B2 rhodium aluminide / r²SCAN-L / unit cell volume: 26.70 Å³ / number of atoms in the cell: 2